Calculated properties

* palladium(II) selenide (P4_2/m, tetragonal), hole-type charge carriers: r2SCAN with spin–orbit coupling (remark: The undoped crystal's own electrons and holes change the coefficient by 10 μV/K or more up to 10²⁰ per cm³ at 300 K, up to 10²¹ at 600 K and up to 10²¹ at 900 K, and the second set's often at heavier doping and lower temperature too. Those values, of which some even have their sign reversed, hang on the overlap, and on giving electrons and holes the same relaxation time. r2SCAN can close a real gap. HSE06 gives these bands a gap of 0.29 eV) Seebeck coefficient S at T = 300 K and doping concentration 1e+18 cm⁻³ 10 μV/K, Seebeck coefficient S at T = 300 K and doping concentration 1e+19 cm⁻³ 16 μV/K, Seebeck coefficient S at T = 300 K and doping concentration 1e+20 cm⁻³ 56 μV/K, Seebeck coefficient S at T = 300 K and doping concentration 1e+21 cm⁻³ 74 μV/K
* N2H9InP2O8 (Fdd2, orthorhombic), hole-type charge carriers: HSE06 with spin–orbit coupling (remark: The holes are so heavy that they may hop rather than move in bands, which the calculation assumes) Seebeck coefficient S at T = 300 K and doping concentration 1e+18 cm⁻³ 786 μV/K, Seebeck coefficient S at T = 300 K and doping concentration 1e+19 cm⁻³ 587 μV/K, Seebeck coefficient S at T = 300 K and doping concentration 1e+20 cm⁻³ 388 μV/K, Seebeck coefficient S at T = 300 K and doping concentration 1e+21 cm⁻³ 184 μV/K
* As2Te2S (R-3m, rhombohedral), electrons in the conduction band: HSE06 with spin–orbit coupling Seebeck coefficient S at T = 300 K and doping concentration 1e+18 cm⁻³ -262 μV/K, Seebeck coefficient S at T = 300 K and doping concentration 1e+19 cm⁻³ -118 μV/K, Seebeck coefficient S at T = 300 K and doping concentration 1e+20 cm⁻³ -73 μV/K
* Sr2ZnSi2O7 (P-421m), holes: r2SCAN with spin–orbit coupling Seebeck coefficient S at T = 300 K and doping concentration 1e+18 cm⁻³ 612 μV/K, Seebeck coefficient S at T = 300 K and doping concentration 1e+19 cm⁻³ 415 μV/K, Seebeck coefficient S at T = 300 K and doping concentration 1e+20 cm⁻³ 221 μV/K
* Sr3CaTe4 (Cmmm), electrons: r2SCAN with spin–orbit coupling Seebeck coefficient S at T = 300 K and doping concentration 1e+18 cm⁻³ -484 μV/K, Seebeck coefficient S at T = 300 K and doping concentration 1e+19 cm⁻³ -289 μV/K, Seebeck coefficient S at T = 300 K and doping concentration 1e+20 cm⁻³ -116 μV/K, Seebeck coefficient S at T = 300 K and doping concentration 1e+21 cm⁻³ -29 μV/K
* LiYbBi (Pnma, orthorhombic), hole-type charge carriers: r2SCAN with spin–orbit coupling (remark: The undoped crystal's own electrons and holes change the coefficient by 10 μV/K or more up to 10²¹ per cm³ at 300 K, up to 10²¹ at 600 K and up to 10²¹ at 900 K, and the second set's often at heavier doping and lower temperature too. Those values, of which some even have their sign reversed, hang on the overlap, and on giving electrons and holes the same relaxation time. r2SCAN can close a real gap; The holes are so heavy that they may hop rather than move in bands, which the calculation assumes) Seebeck coefficient S at T = 300 K and doping concentration 1e+18 cm⁻³ -71 μV/K, Seebeck coefficient S at T = 300 K and doping concentration 1e+19 cm⁻³ -72 μV/K, Seebeck coefficient S at T = 300 K and doping concentration 1e+20 cm⁻³ -73 μV/K, Seebeck coefficient S at T = 300 K and doping concentration 1e+21 cm⁻³ -83 μV/K
* monoclinic hafnia, electrons in the conduction band: r2SCAN with spin–orbit coupling Seebeck coefficient S at T = 300 K and doping concentration 1e+18 cm⁻³ -577 μV/K, Seebeck coefficient S at T = 300 K and doping concentration 1e+19 cm⁻³ -380 μV/K, Seebeck coefficient S at T = 300 K and doping concentration 1e+20 cm⁻³ -194 μV/K, Seebeck coefficient S at T = 300 K and doping concentration 1e+21 cm⁻³ -67 μV/K
* TeSe2 (P-3m1), electrons: r2SCAN with spin–orbit coupling (remark: The undoped crystal's own electrons and holes change the coefficient by 10 μV/K or more up to 10¹⁸ per cm³ at 300 K, up to 10¹⁹ at 600 K and up to 10²⁰ at 900 K, and the second set's often at heavier doping and lower temperature too. Those values, of which some even have their sign reversed, hang on the gap, and on giving electrons and holes the same relaxation time. r2SCAN usually makes a gap too narrow. HSE06 gives these bands a gap of 0.15 eV) Seebeck coefficient S at T = 300 K and doping concentration 1e+18 cm⁻³ -61 μV/K, Seebeck coefficient S at T = 300 K and doping concentration 1e+19 cm⁻³ -74 μV/K, Seebeck coefficient S at T = 300 K and doping concentration 1e+20 cm⁻³ -46 μV/K
* BaPtSi (P2_13, cubic), hole-type charge carriers: r2SCAN with spin–orbit coupling (remark: The undoped crystal's own electrons and holes change the coefficient by 10 μV/K or more up to 10²¹ per cm³ at 300 K, up to 10²¹ at 600 K and up to 10²¹ at 900 K, and the second set's often at heavier doping and lower temperature too. Those values hang on the overlap, and on giving electrons and holes the same relaxation time. HSE06 gives these bands no gap) Seebeck coefficient S at T = 300 K and doping concentration 1e+18 cm⁻³ 5 μV/K, Seebeck coefficient S at T = 300 K and doping concentration 1e+19 cm⁻³ 5 μV/K, Seebeck coefficient S at T = 300 K and doping concentration 1e+20 cm⁻³ 5 μV/K, Seebeck coefficient S at T = 300 K and doping concentration 1e+21 cm⁻³ 5 μV/K
* diamond cubic Si (Fd-3m), electrons: HSE06 with spin–orbit coupling Seebeck coefficient S at T = 300 K and doping concentration 1e+18 cm⁻³ -500 μV/K, Seebeck coefficient S at T = 300 K and doping concentration 1e+19 cm⁻³ -305 μV/K, Seebeck coefficient S at T = 300 K and doping concentration 1e+20 cm⁻³ -129 μV/K, Seebeck coefficient S at T = 300 K and doping concentration 1e+21 cm⁻³ -45 μV/K
* RuP3 (P-1, triclinic), electrons in the conduction band: r2SCAN with spin–orbit coupling (remark: The undoped crystal's own electrons and holes change the coefficient by 10 μV/K or more up to 10¹⁸ per cm³ at 900 K, and the second set's often at heavier doping and lower temperature too. Those values hang on the gap, and on giving electrons and holes the same relaxation time. r2SCAN usually makes a gap too narrow. HSE06 gives these bands a gap of 1.91 eV) Seebeck coefficient S at T = 300 K and doping concentration 1e+18 cm⁻³ -538 μV/K, Seebeck coefficient S at T = 300 K and doping concentration 1e+19 cm⁻³ -342 μV/K, Seebeck coefficient S at T = 300 K and doping concentration 1e+20 cm⁻³ -163 μV/K, Seebeck coefficient S at T = 300 K and doping concentration 1e+21 cm⁻³ -56 μV/K
* Li5ReN4 (Pmmn), holes: HSE06 with spin–orbit coupling Seebeck coefficient S at T = 300 K and doping concentration 1e+18 cm⁻³ 677 μV/K, Seebeck coefficient S at T = 300 K and doping concentration 1e+19 cm⁻³ 480 μV/K, Seebeck coefficient S at T = 300 K and doping concentration 1e+20 cm⁻³ 293 μV/K, Seebeck coefficient S at T = 300 K and doping concentration 1e+21 cm⁻³ 131 μV/K
* Zn2SnTe4 (P-42m, tetragonal), hole-type charge carriers: r2SCAN with spin–orbit coupling (remark: The undoped crystal's own electrons and holes change the coefficient by 10 μV/K or more up to 10¹⁹ per cm³ at 300 K, up to 10²⁰ at 600 K and up to 10²⁰ at 900 K, and the second set's often at heavier doping and lower temperature too. Those values, of which some even have their sign reversed, hang on the gap, and on giving electrons and holes the same relaxation time. r2SCAN usually makes a gap too narrow. HSE06 gives these bands a gap of 0.19 eV) Seebeck coefficient S at T = 300 K and doping concentration 1e+18 cm⁻³ -39 μV/K, Seebeck coefficient S at T = 300 K and doping concentration 1e+19 cm⁻³ 145 μV/K, Seebeck coefficient S at T = 300 K and doping concentration 1e+20 cm⁻³ 105 μV/K, Seebeck coefficient S at T = 300 K and doping concentration 1e+21 cm⁻³ 41 μV/K
* Na2AgSb (Cmcm), holes: r2SCAN with spin–orbit coupling (remark: The undoped crystal's own electrons and holes change the coefficient by 10 μV/K or more up to 10¹⁸ per cm³ at 900 K, and the second set's often at heavier doping and lower temperature too. Those values hang on the gap, and on giving electrons and holes the same relaxation time. r2SCAN usually makes a gap too narrow. HSE06 gives these bands a gap of 0.99 eV) Seebeck coefficient S at T = 300 K and doping concentration 1e+18 cm⁻³ 443 μV/K, Seebeck coefficient S at T = 300 K and doping concentration 1e+19 cm⁻³ 256 μV/K, Seebeck coefficient S at T = 300 K and doping concentration 1e+20 cm⁻³ 130 μV/K, Seebeck coefficient S at T = 300 K and doping concentration 1e+21 cm⁻³ 63 μV/K
* silver selenite (P2_1/c, monoclinic), electrons in the conduction band: HSE06 with spin–orbit coupling Seebeck coefficient S at T = 300 K and doping concentration 1e+18 cm⁻³ -483 μV/K, Seebeck coefficient S at T = 300 K and doping concentration 1e+19 cm⁻³ -287 μV/K, Seebeck coefficient S at T = 300 K and doping concentration 1e+20 cm⁻³ -116 μV/K
* TaRhSi (Pnma), electrons: r2SCAN with spin–orbit coupling (remark: The undoped crystal's own electrons and holes change the coefficient by 10 μV/K or more up to 10²¹ per cm³ at 300 K, up to 10²¹ at 600 K and up to 10²¹ at 900 K, and the second set's often at heavier doping and lower temperature too. Those values, of which some even have their sign reversed, hang on the overlap, and on giving electrons and holes the same relaxation time. HSE06 gives these bands no gap) Seebeck coefficient S at T = 300 K and doping concentration 1e+18 cm⁻³ 12 μV/K, Seebeck coefficient S at T = 300 K and doping concentration 1e+19 cm⁻³ 12 μV/K, Seebeck coefficient S at T = 300 K and doping concentration 1e+20 cm⁻³ 11 μV/K, Seebeck coefficient S at T = 300 K and doping concentration 1e+21 cm⁻³ -10 μV/K